CaFI on BiClTe by r2SCAN+rVV10 with HSE06 band edges (remark: this method failed a lab check: barrier for holes) -> valence band lineup (bottom layer measured from the top layer) 1.09 eV
vertical Bi2Te2Se/WSe2 heterostructure of monolayers by r2SCAN+rVV10 with HSE06 band edges (remark: this method failed a lab check: barrier for holes) -> valence band lineup (bottom layer measured from the top layer) 0.331 eV
vertical MoSe2/HfNBr heterostructure of monolayers by r2SCAN+rVV10 with HSE06 band edges (remark: this method failed a lab check: barrier for holes) -> valence band lineup (bottom layer measured from the top layer) -1.38 eV
vertical YOI/WTe2 heterostructure of monolayers by r2SCAN+rVV10 with HSE06 band edges (remark: this method failed a lab check: barrier for holes) -> valence band lineup (bottom layer measured from the top layer) 2.18 eV
vertical PbI2/ZrNI heterostructure of monolayers by r2SCAN+rVV10 with HSE06 band edges (remark: this method failed a lab check: barrier for holes) -> valence band lineup (bottom layer measured from the top layer) 1.424 eV